First-principles data

[r2SCAN] Sc2RuPt in P4/mmm: shear modulus μ = 74.9 GPa, elastic modulus = 194 GPa, Poisson's ratio σ = 0.29, mass density = 9.52 g/cm3, bulk modulus (K) = 157 GPa, elastic anisotropy (universal index) = 0.05
[r2SCAN] ScSi₃ in Cmcm: shear modulus μ = 73.0 GPa, elastic modulus = 175 GPa, Poisson's ratio σ = 0.20, mass density = 3.22 g/cm3, bulk modulus (K) = 95.6 GPa, elastic anisotropy (universal index) = 0.26